Calculated properties

With GGA-PBEsol, we obtain for Y4AuCd (P4/mmm) a mean density of states in a window of roughly ±0.2 eV centred on E_F of 1.701 states/eV per atom, a G_H of 23.55 GPa, a modulus of elasticity (Hill average) of 61.96 GPa, a second-order elastic constant C11 of 85.51 GPa, a second-order elastic constant C12 of 48.37 GPa and a second-order elastic constant C13 of 46.80 GPa.

Calculations on Ca2CeTaN4 (P2/m) with r²SCAN yield a Drude plasma frequency of 2.54 eV, a root-mean-square Fermi velocity of 3.02 ×10⁵ m/s, a ρ·λ of 28.7 ×10⁻¹⁶ Ω m², a lowest free-carrier plasma energy of 2.42 eV, a maximum plasma frequency of 2.63 eV and an electrical resistivity times electron mean free path (ρ·λ) for transport along the best axis of 27.0 ×10⁻¹⁶ Ω m².